Calculated properties

- Bi₂ZrLi₂ (P3̄m1): r²SCAN atomic volume 24.6 Å3/atom
- hafnium selenite (R3): r2SCAN+rVV10 B/G 1.41, longitudinal sound velocity v_L 3.30 km s⁻¹, v_t 2.00 km s⁻¹, mean acoustic wave velocity 2.21 km s⁻¹, θ_Debye 265 K, amorphous limit of the lattice thermal conductivity 0.66 W m-1 K-1
- AgCoF3 (R-3c): r2SCAN+U average QTAIM atomic volume of Ag 18.1 Å³, average QTAIM atomic volume of Co 8.9 Å³, average QTAIM atomic volume of F 12.0 Å³
- palladium tetrafluoride (Fdd2), +1.6% biaxial strain in the (001) plane: r2SCAN+D3(BJ)-ATM lowest optical-branch frequency at the BZ center (negative for an imaginary mode) 64.64 cm-1